| Formula | Symmetry | Functional | Remark | Result |
|---|---|---|---|---|
| Ac2C2Te | C2/m | r2SCAN+rVV10 | - | conventional cell volume (10 atoms) 258.9 Å³; volume per atom 25.89 Å³ |
| MgCo3Mn6O16 | P3m1, No. 156 | SevenNet-l3i5 (machine-learned potential) | not the ground state | conventional cell volume 278.2 Å³; number of formula units Z 1 |
| cubic LaAlO3 | Pm-3m, No. 221 | PET-OMAD-S (machine-learned potential) | - | conventional cell volume (Z = 1) 54.60 Å³ |
| L12 Pd3Pt | - | r²SCAN | - | conventional cell volume 60.04 Å³; number of formula units Z 1; volume per atom 15.01 Å³ |
| KYIn2I5Cl | P1, No. 1 | GGA-PBEsol | - | conventional cell volume 422.1 Å³; number of atoms in the cell 10 |
| ordered Al0.75In0.25As | P-43m, No. 215 | r²SCAN | - | conventional cell volume (8 atoms) 193.1 Å³; volume per atom 24.13 Å³ |
| Sc3Pd2PtSn3 | P-6, No. 174 | GGA-PBEsol | - | conventional cell volume 170.8 Å³; number of atoms in the cell 9 |
| Ca3Co4Ge4 | I-43m, No. 217 | r²SCAN | - | conventional cell volume (22 atoms) 384.8 Å³ |